Q: What does PET-OMat-S+D3(BJ) (machine-learned potential) give for Si2N2O (Cmc21)?
A: The cell volume V is 237.5 Å³ and the number of formula units Z is 4.

Q: What does r2SCAN0 give for corundum-type Mg4Ta2O9?
A: The cell volume V (Z = 2) is 317.7 Å³ and the volume per atom is 10.59 Å³.

Q: What does DFT (r2SCAN) give for Ag2ZnRuO4 (P21/m)?
A: The unit cell volume (48 atoms) is 607.7 Å³.

Q: What does DFT (r2SCAN) give for CsAuO2 (Cmcm)?
A: The volume of the conventional unit cell (Z = 4) is 395.2 Å³ and the volume per atom is 24.70 Å³.

Task: estimate the vdW-DF3-opt2 result for RbAs4O6Br (P6/mmm).
Answer: cell volume 220.2 Å³ and number of atoms in the cell 12

Q: What does PET-OMat-S+D3(BJ) (machine-learned potential) give for Cs2YAgCl6 (I4/mmm)?
A: The unit cell volume is 610.5 Å³, the number of atoms in the cell is 20 and the volume per atom is 30.53 Å³.

Q: What does DFT-PBEsol give for ordered HgTe0.75S0.25 (P-43m)?
A: The unit cell volume is 257.6 Å³, the number of atoms in the cell is 8 and the volume per atom is 32.20 Å³.

Q: What does DFT-PBE give for Au6InSn (P4/mmm) (remark: doubtful)?
A: The unit-cell volume is 154.2 Å³, the number of formula units Z is 1 and the volume per atom is 19.28 Å³.

Q: What does B3LYP give for ZrSeS (P3m1) (remark: it relaxed far from the starting structure)?
A: The volume of the conventional unit cell (Z = 1) is 128.0 Å³.

Task: estimate the DFT (r2SCAN) result for Ga4AsSb2P (Pm).
Answer: unit-cell volume 200.8 Å³, number of formula units Z 1 and volume per atom 25.11 Å³

Q: What does DFT-PBEsol give for KMgBO3 (C2/c)?
A: The unit cell volume is 278.5 Å³ and the number of formula units Z is 4.

Task: estimate the DFT-PBE result for ZnPbPSb (I212121).
Answer: conventional cell volume (Z = 4) 466.0 Å³ and volume per atom 29.12 Å³